First-principles data

[r²SCAN] Fe3Zn13 (Amm2): theoretical band gap = 0.00 eV
[PET-OMAD-S (machine-learned potential)] Sc4AsS3 (I4/mmm): shear modulus (Hill average) = 57.66 GPa, Young's modulus (Hill average) = 145.8 GPa, elastic constant C11 = 250.7 GPa, elastic constant C12 = 28.49 GPa, elastic constant C13 = 29.13 GPa, elastic constant C33 = 251.3 GPa
[r²SCAN with HSE06 band edges] Pr5Si2O17Se3F (P-1, triclinic), Cl substituting for O (ClO), 2i site at (0.36, 0.67, 0.09) (remark: 4f levels left out): transition level above valence band (+1/0) = 2.22 eV, transition level below conduction band (+1/0) = 3.36 eV, transition level above valence band (0/-1) = 2.92 eV, transition level below conduction band (0/-1) = 2.66 eV
[r²SCAN+U+rVV10 shifted to the HSE06 gap] VO3H2 (C2/c, monoclinic): refractive index at 589 nm (nearly perpendicular to the bc plane) = 1.85, refractive index at 589 nm (at 10° from c) = 1.88, refractive index at 589 nm (along b) = 2.27; vs experimental value: refractive index = 1.9 (duttonite, at 589 nm, mineral optical data)
[SevenNet-0 (machine-learned potential)] Mg3ZnO4 (P4/nmm): energy of formation = -2.39 eV/atom
[r²SCAN] BiGa3In4Ba2 (P-4m2, tetragonal): unscreened plasma energy of free electrons = 4.29 eV, least unscreened plasma energy over polarisations = 1.50 eV, lowest plasmon = 10.89 eV, plasmonic quality −ε1/ε2 at 633 nm = 0.11, sunlight absorbed by an opaque piece = 37 %, daylight through a 10 nm film = 18 %
[HSE06] amorphous In2O3, Pd on In's site, mean over sites (remark: this method failed its lab check; a learned potential made the glass; often metastable): transition level above valence band (-1/-2) = 3.20 eV, transition level below conduction band (-1/-2) = -1.10 eV
[r²SCAN] In3Cu2PtSc3 (P-62m, hexagonal): width of hyperbolic range = 0.00 eV, mean interband ε2 from 800 to 2500 nm = 32
[r²SCAN] Pd2Mg2La3Si4 (Immm, orthorhombic): interband ε2 (0.5 eV) = 32, interband ε2 (0.75 eV) = 33, interband ε2 (1 eV) = 23, interband ε2 (1.25 eV) = 21, interband ε2 (1.5 eV) = 21, interband ε2 (2 eV) = 19
[r²SCAN + SOC] ordered Ta0.5Nb0.5Fe (Fm-3m, cubic): spin magnetisation = 0.41 T
[r²SCAN+rVV10] NbKS2 (P-6m2, hexagonal): net moment = 0.00 μB/atom
[HSE06] RbV2WO8 (C2/m): theoretical band gap = 0.00 eV
[r²SCAN] Be2AsP7 (P1): volume = 17.8 Å³/atom
[HSE06] Zr3MgN (Cmcm, orthorhombic), Mo substituting for Zr (MoZr) (15-fold site), 1 of 18 replaced: density of states within about 0.4 eV of the Fermi level = 0.435 states/eV per atom
[r²SCAN+U] MnNa5O4 (Pmn21, orthorhombic), calculated at 300 K: frequency below which heat is carried in 100 nm grains (50%) = 57 cm-1, frequency below which heat is carried in 100 nm grains (90%) = 224 cm-1
[r²SCAN] ZnNa2Si2O6 (Fdd2, orthorhombic): energy above hull = 0.0 meV/atom, cohesive energy = 5.27 eV/atom, density = 3.11 g/cm³; vs experimental value: density = 3.1 g/cm³ (zinc chkalovite)